[LAK] FTeY (P-6m2): volume of the unit cell = 65.48 Å³, number of formula units Z = 1, volume per atom = 21.83 Å³
[DFT-PBEsol] ZrSiC2 (Pmm2): cell volume = 49.51 Å³, number of formula units Z = 1